Bi2 Ca1 Se4 [R-3m, rhombohedral] (at T = 600 K) was studied in r2SCAN+rVV10, where its frequency below which heat is carried (50%) equals 35 cm-1 and its frequency below which heat is carried (90%) equals 93 cm-1. Ge3 Sn1 Te4 [R3m, rhombohedral] (at T = 300 K) was studied in r2SCAN+rVV10, where its frequency below which heat is carried (50%) equals 47 cm-1 and its frequency below which heat is carried (90%) equals 118 cm-1.